## SrHCl(001) covered by InGaO3(11-20)
r²SCAN+rVV10 results
work of separation: 0.72 J/m²
shortest distance across: 2.52 Å
interface dipole: -0.16 eV

## Li3SnSiO4(BO3) (P21/m)
r²SCAN shifted to the HSE06 gap results
refractive index at 589 nm (along b): 1.64
refractive index at 589 nm (at 24° from a): 1.65
refractive index at 589 nm (at 17° from c): 1.70

## PbPo (Fm-3m), (1 1 1) surface, outermost layer a half layer of Pb, subsurface Po
r²SCAN+rVV10 results
surface energy: 0.43 J/m²

## KCuTe (P-6m2)
r²SCAN+rVV10 shifted to the HSE06 gap results
refractive index at long wavelengths: 2.47
electronic permittivity: 6.12
refractive index at 589 nm: 2.81
birefringence at long wavelengths: 0.580
birefringence at 589 nm: 0.914
onset of direct absorption at 1 per μm: 1.78 eV

## Ag2CdSiS4 (I-42m), for T = 300 K
DFT-r2SCAN results
median free path (heat carriers): 9.4 nm
median speed (heat carriers): 1.4 km/s
median lifetime (heat carriers): 6.3 ps

## Ni2FeGa (Fm-3m)
DFT-r2SCAN results
net magnetic moment: 0.94 μB per atom
experiment: Ni2FeGa (orthorhombic martensite): saturation moment per atom = 0.792 μB (5 K)

## I4/mcm Mo5Si3(110) on R-3m MgAl2Se4(0001)
r²SCAN+rVV10 results
remark: this method failed a lab check: work of separation
work of separation: 0.62 J/m²

## CdP2 (I4122), electron transport
HSE06 + spin-orbit coupling results
Seebeck coefficient at 900 K (doping 1e+18 per cm³): -550 μV/K
Seebeck coefficient at 900 K (doping 1e+19 per cm³): -354 μV/K
Seebeck coefficient at 900 K (doping 1e+20 per cm³): -173 μV/K

## AsSe2 (C2), O on Se's site, site 4c at 0.2 0.38 0.35, in the growth that favours it most
r²SCAN+rVV10 with HSE06 band edges results
remark: further charges may be stable
formation energy with Fermi level in mid gap: 0.54 eV

## NiO (R-3m)
DFT-r2SCAN results
largest spin moment on one atom: 1.592 μB
experiment: ordered moment = 2 μB (rhombohedral, for Ni, neutron diffraction)

## CaY2Ge4O12 (Cmme)
DFT-r2SCAN results
mean Bader charge (Ca): 1.64 e
mean Bader charge (Y): 2.32 e
mean Bader charge (Ge): 2.48 e
mean Bader charge (O): -1.35 e

## rock salt SrO, at a pressure of 12 GPa
AM05 results
remark: doubtful
hole mass (harmonic mean over directions): 0.953 m_e

## Mo3AsP2 (R32)
DFT-r2SCAN results
density of states within about 0.4 eV of the Fermi level: 0.413 states/eV per atom
shear modulus (Hill average): 132.8 GPa
Young's modulus (Hill average): 330.9 GPa
highest zone-centre vibration of the computed cell: 382.8 cm⁻¹
energy of mixing from MoP and MoAs in the P-6m2 structure: 19.16 meV/atom
Poisson's ratio (Hill average): 0.246

## ZrTi3V2Si6 (Pm), neutral nitrogen interstitial defect, 24-atom host supercell
r²SCAN+SOC results
density of states within about 0.4 eV of the Fermi level: 0.584 states/eV per atom

## MgTiZnPt (F-43m)
DFT-r2SCAN results
density: 8.904 g/cm³
mean distance to the nearest neighbour: 2.721 Å
lattice constant a: 6.284 Å
mean distance from the Zn site to its 12 nearest neighbours: 2.861 Å

## Cs9(CN)2I7 (P-3)
DFT-r2SCAN results
volume: 42.4 Å³ per atom